DFT results

Co6ZnAl5 (Cmmm)
functional: DFT-r2SCAN
plasma frequency: 3.70 eV
rms Fermi velocity: 5.65 ×10⁵ m/s
resistivity times mean free path: 23.4 ×10⁻¹⁶ Ω m²
lowest plasma frequency: 3.64 eV
highest plasma frequency: 3.78 eV
resistivity times mean free path along best axis: 21.7 ×10⁻¹⁶ Ω m²